Calculated properties

compound & space group & theory & calculated minimum direct band gap [eV] \\
\hline
NaCa4(BO3)3 & P1 & HSE06 & 6.46 \\